Compound; Symmetry; Case; Method; Remark; Result
LaMn2Al2C; P4/mmm; neutral Al-on-Mn antisite, 24-atom cell; HSE; doubtful: the result may owe much to the strain of another method's geometry; "density of states within about 0.4 eV of the Fermi energy 0.305 states/eV per atom; spin polarisation near the Fermi level 1.61 %; total spin moment per cell 18.02 μ_B; highest spin magnetic moment among all atomic sites 2.988 μ_B"
AuLa2; Pnma, No. 62; copper-on-gold substitution, 1 out of 8; GGA-PBEsol; -; density of states within about 0.4 eV of the Fermi energy 1.021 states/eV per atom